DFT results

Compound	Space group	Case	Functional	Cleaving energy [J/m2]
FeOCl-type zirconium nitride bromide	-	2D slab, 1-layer slab	MACE-MPA-0+D3(BJ) (machine-learned potential)	0.21
monoclinic PtHfS$_2$Te$_2$	Pm	2D slab, 1-layer slab	rev-vdW-DF2	0.45
hexagonal MoSeTe	P6$_3$mc	2D slab, N = 3 layers	DFT-LDA	0.30
BiSbSeTe2	C2/m	sheet, 1 layer	PBE+D3(BJ)	0.43
trigonal GeSSe	P3m1	2D slab, 1-layer slab	PBE+D3(BJ)	0.37
rhombohedral ZrCeO$_2$S$_2$	R3m	2D slab, 1-layer slab	DFT-LDA	0.17
monoclinic Re$_2$Mo$_2$WS$_{10}$	Cm	2D slab, 1-layer slab	PBE+D3(BJ)	0.52
rhombohedral WSTe	R3m	2D slab, 1-layer slab	PBE+D3(BJ)	0.67
3R-tantalum disulfide	-	2D slab, N = 4 layers	rev-vdW-DF2	0.40
rhombohedral SnSb$_2$Te$_4$	R$\bar{3}$m	2D slab, N = 2 layers	rVV10	0.43
NbSe2	P63/mmc	sheet, 3 layers	PBE+D3(BJ)	0.58
hexagonal GaS (gallium(II) sulfide)	P$\bar{6}$m2	2D slab, N = 2 layers	MACE-MPA-0+D3(BJ) (machine-learned potential)	0.33
monoclinic MoWSe$_3$Te	C2/m	2D slab, N = 2 layers	PBE+D3(BJ)	0.61
monoclinic WAsBr	Pm	2D slab, N = 2 layers	PBE+D3(BJ)	0.68
tetragonal SnCuO$_2$	P4mm	2D slab, 1-layer slab	PBE+D3	0.45
BiSbSTe2	R3m	sheet, 1 layer	PET-MAD-S 1.6+D3(BJ) (machine-learned potential)	0.39
tetragonal Ni$_2$SeTe	P4mm	2D slab, N = 2 layers	DFT-LDA	0.62
Janus SnSSe	P3m1	sheet, 1 layer	PBE+D3(BJ)	0.35
rhombohedral La$_2$TeI$_2$	R$\bar{3}$m	2D slab, 1-layer slab	vdW-DF-cx	0.28
orthorhombic SnO (tin monoxide)	Pmn2$_1$	2D slab, 1-layer slab	rVV10	0.40
rhombohedral InSbSeTe$_2$	R3m	2D slab, 1-layer slab	MACE-MPA-0+D3(BJ) (machine-learned potential)	0.48
3R-MoS2	R3m	sheet, 1 layer	PET-OMAD-S+D3(BJ) (machine-learned potential)	0.89
3R-niobium disulfide	R3m	2D slab, N = 5 layers	PBE+D3(BJ)	0.58
Sb2STe2	C2/m	sheet, 2 layers	PBE+D3(BJ)	0.48